Simulation summary

We ran r2SCAN+rVV10 on monoclinic Cs2La2ZrSe6 (C2/m) and found that its formation enthalpy is -1.93 eV atom⁻¹.
When orthorhombic BaSi6ON8 (Imm2) is calculated with r2SCAN, the formation enthalpy is -1.54 eV atom⁻¹.
When hexagonal V2AlO (P6_3/mmc) is calculated with mBEEF (remark: doubtful: it includes the strain energy of another functional's geometry), the formation enthalpy is -1.14 eV atom⁻¹.
When trigonal HfTiNi3CuGa2 (P3m1) (m/n superlattice, m = 2, n = 2) is calculated with PBEsol, the formation enthalpy is -0.51 eV atom⁻¹.
When tetragonal FeRh2Al3 (P4/mmm) is calculated with PBEsol, the formation enthalpy is -0.86 eV atom⁻¹.
When AgGeAs (C2) is calculated with r2SCAN+rVV10, the formation enthalpy is 0.16 eV atom⁻¹.
We ran HSE06 on tetragonal KBa5(BO3)3Te (I4/mcm) and found that its formation enthalpy is -2.68 eV atom⁻¹.
We ran r2SCAN+D3(BJ) on Sr2PdPt (R3m) and found that its formation enthalpy is -0.57 eV atom⁻¹.
When orthorhombic K2LiMgCl5 (Cmc2_1) is calculated with r2SCAN+rVV10, the formation enthalpy is -2.24 eV atom⁻¹.
When hexagonal ReB3 (P-6m2) is calculated with r2SCAN, the formation enthalpy is -0.30 eV atom⁻¹.
We ran r2SCAN on rhombohedral ordered LaIn0.25Ga0.75 (R-3m) and found that its formation enthalpy is -0.62 eV atom⁻¹.
When tetragonal VPt3Zn2 (P4/mmm) is calculated with r2SCAN, the formation enthalpy is -0.64 eV atom⁻¹.
We ran r2SCAN+rVV10 on monoclinic La3Pd2Sb4 (C2/m) and found that its formation enthalpy is -1.11 eV atom⁻¹.
When orthorhombic Be2ZnS2Se (Cmc2_1) is calculated with PBEsol, the formation enthalpy is -0.91 eV atom⁻¹.
When KO8 (F222) is calculated with PBEsol, the formation enthalpy is -0.39 eV atom⁻¹.
We ran LDA on monoclinic Co2Ag2CuNi (C2/m) (remark: doubtful: it includes the strain energy of another functional's geometry) and found that its formation enthalpy is 0.32 eV atom⁻¹.